Calculations on Y2ScAlN4 (yttrium scandium aluminum nitride) (R3m) with GGA-PBEsol yield a cell volume V (hexagonal axes, 24 atoms) of 288.3 Å³ and a volume per atom of 12.01 Å³. With r2SCANh, we obtain for Li2Al2SiTe6 (Cc) a cell volume V (Z = 4) of 1379 Å³. With PET-OMat-S (machine-learned potential), we obtain for SbBN2 (R3m) a cell volume V (hexagonal axes) of 129.4 Å³ and a number of formula units Z of 3. With r2SCAN meta-GGA, we obtain for Rb4Br3I (Cmmm) a cell volume V (16 atoms) of 700.7 Å³. Calculations on TiNbRu2 (Fm-3m) with r2SCAN meta-GGA yield a cell volume V (16 atoms) of 241.8 Å³. With optPBE-vdW, we obtain for CaAgSCl (R3m) a cell volume V (hexagonal axes) of 303.7 Å³ and a number of atoms in the cell of 12. With r2SCAN meta-GGA, we obtain for PtIn (R-3m) a cell volume V (hexagonal axes) of 106.2 Å³ and a number of formula units Z of 3. With rVV10, we obtain for tin sesquiselenide (C2/m) a cell volume V (Z = 2) of 271.6 Å³. With GGA-PBEsol, we obtain for the Ni-Cu compound NiCu6 (Fmmm) a cell volume V (28 atoms) of 313.6 Å³. Calculations on trigonal elemental selenium with HSE06+D3(BJ) yield a cell volume V (3 atoms) of 75.53 Å³ and a volume per atom of 25.18 Å³. Calculations on Pt4Te (P-421c) with MS-PBEl yield a cell volume V of 169.8 Å³ and a number of formula units Z of 2. Calculations on 6H-BaFeO3 (P63/mmc) with r2SCAN meta-GGA yield a cell volume V (30 atoms) of 374.4 Å³. Calculations on the Zr-Rh-Cu compound Zr3RhCu2 (Cmmm) with PET-OMAD-S (machine-learned potential) yield a cell volume V (12 atoms) of 202.7 Å³. With r2SCAN meta-GGA, we obtain for BaSiAs2 (I-4m2) a cell volume V of 204.3 Å³, a number of atoms in the cell of 8 and a volume per atom of 25.54 Å³. With r2SCAN meta-GGA, we obtain for MgZnPbCrO6 (R3) a cell volume V (hexagonal axes, 30 atoms) of 358.5 Å³ and a volume per atom of 11.95 Å³. Calculations on the Nb-Cr compound Nb5Cr (Cmmm) with HSE12s yield a cell volume V (Z = 2) of 202.3 Å³. Calculations on Ca2InGaN2 (calcium indium gallium nitride) (P4mm) with SevenNet-0 (machine-learned potential) yield a cell volume V of 105.1 Å³ and a number of formula units Z of 1. With r2SCAN meta-GGA, we obtain for Be15Ge16SbP32 (P-4) a cell volume V (64 atoms) of 1142 Å³. With HSE06+D3, we obtain for AgVO2(IO3)2 (Pccn) a cell volume V of 2605 Å³ and a number of atoms in the cell of 192. Calculations on Sb22Te3 (R3) with r2SCAN+D4 yield a cell volume V (hexagonal axes, Z = 3) of 2364 Å³ and a volume per atom of 31.52 Å³. Calculations on Lu5Ge3 (lutetium germanide) (P63/mcm) with HSE06 hybrid DFT yield a cell volume V (Z = 2) of 372.3 Å³. Calculations on the Au-Ag-Cu compound Au2Ag3Cu3 (P4mm) with GGA-PBEsol yield a cell volume V (Z = 1) of 118.2 Å³. Calculations on TcAlGe (technetium aluminum germanide) (P4/nmm) with r2SCAN meta-GGA yield a cell volume V of 85.44 Å³ and a number of atoms in the cell of 6. Calculations on B2 TiOs (Pm-3m) with SevenNet-0 (machine-learned potential) yield a cell volume V (2 atoms) of 29.73 Å³.